Compound & Symmetry & Method & Result \\
\hline
SbAs3Se6 & P21/m & r²SCAN+rVV10 & unit cell volume (20 atoms) 513.2 Å³ \\
Hg₂PbSiP₄ & #82 & HSE06 & volume of the conventional unit cell 381.0 Å³; number of atoms in the cell 16; volume per atom 23.81 Å³ \\
Ca₆NiAu₅ & #123 & r2SCAN & cell volume (Z = 1) 273.8 Å³; volume per atom 22.82 Å³ \\
HfZrN & #65 & SevenNet-l3i5 (machine-learned potential) & volume of the unit cell 191.6 Å³; number of atoms in the cell 12; volume per atom 15.97 Å³ \\
C2H7I3N2O2 & P21/c & r²SCAN+rVV10 & unit cell volume 994.6 Å³; number of atoms in the cell 64 \\
Sc₃ZnAlIn & #139 & r2SCAN & unit cell volume (24 atoms) 480.5 Å³ \\
YInSe₃ & #36 & HSE06+D3 & cell volume V (Z = 4) 558.8 Å³ \\
Ta₃Co₇RuAl & #156 & PET-OMat-S (machine-learned potential) & unit cell volume (Z = 1) 153.2 Å³ \\
Lu₆PdIn₂ & #189 & r2SCAN & volume of the unit cell (Z = 1) 233.7 Å³ \\
NbSeI & #216 & PET-MAD-S 1.6 (machine-learned potential) & cell volume V 1308 Å³; number of atoms in the cell 48 \\
ZrAs2 & Pnma & PET-OMat-S (machine-learned potential) & volume of the conventional unit cell (12 atoms) 231.9 Å³; volume per atom 19.32 Å³ \\
SiP & #160 & r2SCAN & unit cell volume (hexagonal axes) 258.0 Å³; number of formula units Z 6 \\